DFT results

a film of orthorhombic HfSi (210) on hexagonal AlN (112̄0) was studied in r2SCAN+rVV10, where its shortest distance across equals 2.16 Å and its interface dipole equals 0.542 eV.

Within HSE06+SOC, p-type transport in wurtzite copper hydride is found to have a highest power factor over relaxation time (with a coefficient of at least 100 microvolt per K, 300 K) of 18 ×10¹⁰ W/(m K² s).

the interface of AgNb₀.₇₅Sb₀.₂₅O₃ with KNbO₃, pseudomorphic on SrTiO₃(001) was studied in a dielectric-dependent hybrid+SOC, where its hole barrier from the first layer into the second equals 0.563 eV, its calculated first layer's gap equals 2.557 eV and its calculated second layer's gap equals 2.983 eV.

Rb₃Hg₂ZnF₉ in #164 was studied in r²SCAN, where its electron mass (in the ab plane) equals 0.42 m_e and its electron mass (along c) equals 0.46 m_e.